When MgTa3Ru4 (Pmmm) is calculated with r2SCAN, the 5d-projected local density of states at the Fermi level per eV per tantalum atom is 0.40 and the 4d-projected local density of states at the Fermi level per eV per ruthenium atom is 0.40.
When Cr₂RuRh (Cm) is calculated with r2SCAN, the 3d-projected local density of states at the Fermi level per eV per chromium atom is 0.69, the 4d-projected local density of states at the Fermi level per eV per ruthenium atom is 0.70 and the 4d-projected local density of states at the Fermi level per eV per rhodium atom is 0.47.
We ran r2SCAN on La3Ag9Ga2 (Immm) and found that its 5d-projected local density of states at the Fermi level per eV per lanthanum atom is 1.05, its 4f-projected local density of states at the Fermi level per eV per lanthanum atom is 0.12, its 4d-projected local density of states at the Fermi level per eV per silver atom is 0.044, its 4s-projected local density of states at the Fermi level per eV per gallium atom is 0.037 and its 4p-projected local density of states at the Fermi level per eV per gallium atom is 0.64.
We ran r2SCAN on Sc₃ZrSn₂ (Cmmm) and found that its 3d-projected local density of states at the Fermi level per eV per scandium atom is 0.68, its 4d-projected local density of states at the Fermi level per eV per zirconium atom is 0.87, its 5s-projected local density of states at the Fermi level per eV per tin atom is 0.005 and its 5p-projected local density of states at the Fermi level per eV per tin atom is 0.11.
We ran r2SCAN on NiB₄ (Cm) and found that its 3d-projected local density of states at the Fermi level per eV per nickel atom is 0.50 and its 2p-projected local density of states at the Fermi level per eV per boron atom is 0.094.
We ran r2SCAN on Ti3VNi2 (Pmma) and found that its 3d-projected local density of states at the Fermi level per eV per titanium atom is 0.97, its 3d-projected local density of states at the Fermi level per eV per vanadium atom is 0.63 and its 3d-projected local density of states at the Fermi level per eV per nickel atom is 0.44.
We ran r2SCAN on La₃Ga₂ (C2/c) and found that its 5d-projected local density of states at the Fermi level per eV per lanthanum atom is 0.61, its 4f-projected local density of states at the Fermi level per eV per lanthanum atom is 0.079, its 4s-projected local density of states at the Fermi level per eV per gallium atom is 0.018 and its 4p-projected local density of states at the Fermi level per eV per gallium atom is 0.26.
When Zr₄PdSn (P4/mcc) is calculated with r2SCAN, the 4d-projected local density of states at the Fermi level per eV per zirconium atom is 1.17, the 4d-projected local density of states at the Fermi level per eV per palladium atom is 0.15, the 5s-projected local density of states at the Fermi level per eV per tin atom is 0.040 and the 5p-projected local density of states at the Fermi level per eV per tin atom is 0.17.
We ran r2SCAN on BaNi2Zn (Pmma) and found that its 5d-projected local density of states at the Fermi level per eV per barium atom is 0.49, its 3d-projected local density of states at the Fermi level per eV per nickel atom is 0.74 and its 3d-projected local density of states at the Fermi level per eV per zinc atom is 0.005.
When IrBiSb (P2₁/c) is calculated with r2SCAN, the 5d-projected local density of states at the Fermi level per eV per iridium atom is 0.16, the 6s-projected local density of states at the Fermi level per eV per bismuth atom is 0.013, the 6p-projected local density of states at the Fermi level per eV per bismuth atom is 0.11, the 5s-projected local density of states at the Fermi level per eV per antimony atom is 0.011 and the 5p-projected local density of states at the Fermi level per eV per antimony atom is 0.11.
We ran r2SCAN on ZrTa2B4 (Immm) and found that its 4d-projected local density of states at the Fermi level per eV per zirconium atom is 0.14, its 5d-projected local density of states at the Fermi level per eV per tantalum atom is 0.30 and its 2p-projected local density of states at the Fermi level per eV per boron atom is 0.048.
When TiCuZnGa (Pmmm) is calculated with r2SCAN, the 3d-projected local density of states at the Fermi level per eV per titanium atom is 1.44, the 3d-projected local density of states at the Fermi level per eV per copper atom is 0.22, the 3d-projected local density of states at the Fermi level per eV per zinc atom is 0.012, the 4s-projected local density of states at the Fermi level per eV per gallium atom is 0.012 and the 4p-projected local density of states at the Fermi level per eV per gallium atom is 0.30.
When Y₃Zn₃Al (C2/m) is calculated with r2SCAN, the 4d-projected local density of states at the Fermi level per eV per yttrium atom is 1.40, the 3d-projected local density of states at the Fermi level per eV per zinc atom is 0.016 and the 3p-projected local density of states at the Fermi level per eV per aluminum atom is 0.34.
We ran r2SCAN on LuAuGe (P6₃mc) and found that its 5d-projected local density of states at the Fermi level per eV per lutetium atom is 0.18, its 4f-projected local density of states at the Fermi level per eV per lutetium atom is 0.00, its 5d-projected local density of states at the Fermi level per eV per gold atom is 0.036, its 4s-projected local density of states at the Fermi level per eV per germanium atom is 0.009 and its 4p-projected local density of states at the Fermi level per eV per germanium atom is 0.050.
We ran r2SCAN on Ca₂Au₃In₄Si₂ (Cmmm) and found that its 3d-projected local density of states at the Fermi level per eV per calcium atom is 0.31, its 5d-projected local density of states at the Fermi level per eV per gold atom is 0.068, its 5s-projected local density of states at the Fermi level per eV per indium atom is 0.060, its 5p-projected local density of states at the Fermi level per eV per indium atom is 0.37 and its 3p-projected local density of states at the Fermi level per eV per silicon atom is 0.34.
We ran r2SCAN on Sc₂VCo₃ (R3̄m) and found that its 3d-projected local density of states at the Fermi level per eV per scandium atom is 0.41, its 3d-projected local density of states at the Fermi level per eV per vanadium atom is 0.90 and its 3d-projected local density of states at the Fermi level per eV per cobalt atom is 0.58.